crystal; symmetry; measured; method; remark; result
Cu2CoMn3(PO4)6; P1; -; r²SCAN+U; -; bulk modulus 137 GPa
Ca3Pd7Ag2 intermetallic; R-3m; -; r2SCAN meta-GGA; -; resistivity times mean free path along worst axis 30.0 ×10⁻¹⁶ Ω m²
Zr2AgIn intermetallic; Pmm2; -; PET-MAD-S 1.6 (machine-learned potential); -; lowest optical phonon at the zone centre (negative if imaginary) 55.28 cm⁻¹
Li2Si2O5; Ccc2; refractive index 1.55 (orthorhombic, at 589 nm, middle principal value); HSE06 hybrid DFT; -; "electronic permittivity 2.37; refractive index 1.54; birefringence 0.012; reflectance below the gap 0.045; electronic polarisability 7.59 Å³ per formula unit"
thallium jarosite (TlFe3(SO4)2(OH)6); -; -; r²SCAN+U; -; "nearest neighbours (H–O) 0.97 Å; nearest neighbours (S–O) 1.46 Å; nearest neighbours (Fe–O) 2.00 Å; nearest neighbours (Tl–O) 2.92 Å"
cesium magnesium sulfide (Cs2Mg2S3); C2/m; -; r²SCAN+rVV10; -; mean electron effective mass 0.35 electron masses
NbWMoMn intermetallic; F-43m; -; r2SCAN meta-GGA; -; "wavelength (dip in reflectance) 540 nm; reflectance (dip in reflectance) 59 %"
TaV2Mo intermetallic; P4/mmm; -; r2SCAN meta-GGA; -; states at Fermi level with spin-orbit coupling 1.15 per eV per atom
silver indium gallium oxide (Ag3InGa2O6); C2/m; -; DFT (PBEsol); -; volume 12.7 Å³ per atom
Ta4GeC2S; P-6m2; -; r2SCAN meta-GGA; -; resistivity times mean free path along worst axis 13.0 ×10⁻¹⁶ Ω m²
MnPd6Au12; R-3; -; r2SCAN meta-GGA; -; "mean Bader basin volume (Mn) 9.9 Å³; mean Bader basin volume (Pd) 15.3 Å³; mean Bader basin volume (Au) 18.5 Å³"
Ni3Zn on amorphous ZrO2; -; -; r²SCAN with HSE06 band edges; "a learned potential made the glass; doubtful"; hole barrier 3.61 eV